[SevenNet-l3i5 (machine-learned potential)] tetragonal CrHfN2 (I41/amd, #141): average volume per atom = 10.4 Å3/atom